Formula	Space group	Theory	Lowest optical phonon at the zone centre (negative if imaginary) [cm⁻¹]	Mean linear thermal expansion coefficient at 300 K [10⁻⁶/K]	Mean Grüneisen parameter at 300 K	Heat capacity at constant pressure at 300 K [J/(mol K)]	Entropy at 298.15 K [J/(mol K)]
tetragonal RuCoNiAl3	P4mm	GGA-PBEsol	140.0	9.228	1.743	135.06	142.08